First-principles data

- zinc-blende SiGe (F-43m): RPBE unit cell volume 180.6 Å³, number of atoms in the cell 8, volume per atom 22.58 Å³
- ScFeIr6 (Fm-3m): r2SCAN unit cell volume 460.8 Å³, number of formula units Z 4
- DyNi₂P₂ (dysprosium nickel phosphide) (I4/mmm): MS0 unit cell volume 138.3 Å³, number of atoms in the cell 10, volume per atom 13.83 Å³
- K2Mg(CO3)2 (R-3m): revPBE unit cell volume (hexagonal axes, Z = 3) 446.2 Å³, volume per atom 13.52 Å³